First-principles data

crystal; space group; case; theory; remark; result; experiment
Rh2Ir7; P-31m; -; r2SCAN; -; "energy above hull 3 meV/atom; cohesive energy 6.77 eV/atom; states at Fermi level 0.90 per eV per atom; unenhanced Sommerfeld coefficient 19.17 mJ/(mol K²); density 20.31 g/cm³; formation energy with spin-orbit coupling -0.024 eV/atom"; -
NiSbSe4; C2/m; at 0.5 GPa; PBEsol+DMFT; -; electronic heat capacity coefficient γ 11.244 mJ/(mol K²); -
HgNb2Te4; P3m1; -; r2SCAN+rVV10; -; "energy above hull 39 meV/atom; cohesive energy 3.90 eV/atom; states at Fermi level 0.21 per eV per atom; unenhanced Sommerfeld coefficient 3.50 mJ/(mol K²); density 7.30 g/cm³; formation energy with spin-orbit coupling -0.415 eV/atom"; -
a-SiAlLaOxNy (Si:Al:La = 51:34:15, O:N = 61:39); -; -; r2SCAN+rVV10; a learned potential made the glass; "vibrational entropy at 300 K 1.71 k_B per atom; zero-point energy 94.9 meV/atom"; -
IrRuO4; I41md; -; PBEsol+DMFT; -; electronic heat capacity coefficient γ 10.554 mJ/(mol K²); -
Ca6HfS8; Fm-3m; -; r2SCAN; -; "isochoric heat capacity (50 K) 64 J/(mol K); isochoric heat capacity (100 K) 195 J/(mol K); isochoric heat capacity (200 K) 310 J/(mol K); isochoric heat capacity (298 K) 344 J/(mol K); isochoric heat capacity (600 K) 366 J/(mol K); isochoric heat capacity (1000 K) 370 J/(mol K)"; -
Mn3O6H; Pnma; -; harmonic phonons (r2SCAN, with PBEsol+U's Born charges); -; "ratio of the lowest phonon gap's upper edge to its lower (1 if there is no gap) by r2SCAN 4.54; zero-point energy by r2SCAN 100.7 meV per atom; vibrational entropy at 298 K by r2SCAN 134 J/(mol K); harmonic heat capacity at 298 K by r2SCAN 167 J/(mol K); harmonic heat capacity per volume at 298 K by r2SCAN 2.949 MJ/(m³·K)"; -
PbCo; P4/nmm; -; PET-OMat, harmonic, on a structure that the potential relaxed and DFT didn't; -; "ratio of the lowest phonon gap's upper edge to its lower (1 if there is no gap) by a learned potential 1; zero-point energy by a learned potential 21.6 meV per atom; vibrational entropy at 298 K by a learned potential 93.6 J/(mol K)"; -
Bi2PdCa; P4/nmm; temperature: 300; PET-OMAD, anharmonic (SCPH), at 300 K, on a structure that the potential relaxed and DFT didn't; -; "volume at 300 K by SCPH in a learned potential 25.70 Å³ per atom; vibrational entropy at 300 K by SCPH in a learned potential 190.0 J/(mol K)"; -
NbTiBa2O6; Fm-3m; -; r2SCAN; -; "energy above hull 0.0 meV/atom; cohesive energy 6.50 eV/atom; states at Fermi level 0.23 per eV per atom; unenhanced Sommerfeld coefficient 5.4 mJ/(mol K²); density 6.40 g/cm³"; -
Ca2GaC2N5; Cm; -; PET-MAD, harmonic, at constant volume, on a structure that the potential relaxed and DFT didn't; -; harmonic heat capacity at 298 K by a learned potential 174 J/(mol K); -
Y2C electride; R-3m; -; r2SCAN+rVV10; -; "heat capacity at constant pressure at 300 K 67.5 J/(mol K); specific heat at 300 K 0.356 J/(g K); electrons part of heat capacity 0.9 J/(mol K)"; -
IrFeSrP2; I-4m2; -; PBEsol+DMFT; -; electronic heat capacity coefficient γ 5.885 mJ/(mol K²); -
HfIn3N4; Pm-3m; -; PBEsol; -; "mean linear thermal expansion coefficient at 300 K 13.20 10⁻⁶/K; mean Grüneisen parameter at 300 K 2.545; heat capacity at constant pressure at 300 K 179.60 J/(mol K); entropy at 298.15 K 211.12 J/(mol K)"; -
RbMn3(CO3)4; R32; -; r2SCAN+U; -; "energy above hull 37 meV/atom; states at Fermi level 0.23 per eV per atom; unenhanced Sommerfeld coefficient 10.8 mJ/(mol K²); density 3.54 g/cm³"; -
NbB2; I41/amd; -; PBEsol+DMFT; -; electronic heat capacity coefficient γ 2.484 mJ/(mol K²); NbB2 (P6/mmm): Sommerfeld coefficient = 2.331 mJ/(mol K²)
TiVFeCo; F-43m; (110) surface, 6.1 Å film; PBEsol+DMFT; -; electronic heat capacity coefficient γ 17.064 mJ/(mol K²); -
CoNi2O4 spinel; Fd-3m; -; r2SCAN+U; -; "energy above hull 22 meV/atom; states at Fermi level 0.31 per eV per atom; unenhanced Sommerfeld coefficient 5.11 mJ/(mol K²); density 5.81 g/cm³"; -
Al5Ni; I4/mcm; -; r2SCAN+DMFT at 600 K with a fixed double counting; -; "magnetic ions' share of the states at the poorer edge of the gap by DMFT, taken as 0 if there is no gap or a wide band sets it 0.00 %; electronic heat capacity coefficient by DMFT 2.652 mJ/(mol K²)"; -
Cu2UGe2; I4/mmm; -; r2SCAN; -; "energy above hull 0.0 meV/atom; cohesive energy 4.55 eV/atom; states at Fermi level 0.37 per eV per atom; unenhanced Sommerfeld coefficient 4.40 mJ/(mol K²); density 9.91 g/cm³; formation energy with spin-orbit coupling -0.334 eV/atom"; Sommerfeld coefficient = 26.4 mJ/(mol K²) (ThCr2Si2 type)
Ni7Ge; Fm-3m; +3.6% biaxial strain in the (001) plane; PBEsol+DMFT; -; electronic heat capacity coefficient γ 82.32 mJ/(mol K²); -
ZrMo2S4Te2; P-3m1; -; PBEsol+DMFT; -; electronic heat capacity coefficient γ 3.888 mJ/(mol K²); -
Cu2Ca3O5; Immm; -; PBEsol+DMFT; -; electronic heat capacity coefficient γ 27.87 mJ/(mol K²); -
VS3; P21/m; -; r2SCAN+rVV10; -; "vibrational entropy (50 K) 6.0 J/(mol K); vibrational entropy (100 K) 24.4 J/(mol K); vibrational entropy (200 K) 64.8 J/(mol K); vibrational entropy (298 K) 96.4 J/(mol K); vibrational entropy (600 K) 160.4 J/(mol K); vibrational entropy (1000 K) 210.4 J/(mol K)"; -